Simulation summary

BaSrMgSi₂O₇ (No. 4), hole transport
functional: r2SCAN with spin–orbit coupling
remark: The holes are so heavy that they may hop rather than move in bands, which the calculation assumes
(PF/τ)_max (300 K): 12 ×10¹⁰ W/(m K² s)
(PF/τ)_max (600 K): 15 ×10¹⁰ W/(m K² s)
(PF/τ)_max (900 K): 15 ×10¹⁰ W/(m K² s)

RaFe₂Se₃ (No. 6)
functional: DFT (r2SCAN)
magnetic transition temperature from mean-field theory (MFT): 1320 K
Curie–Weiss temperature: 183 K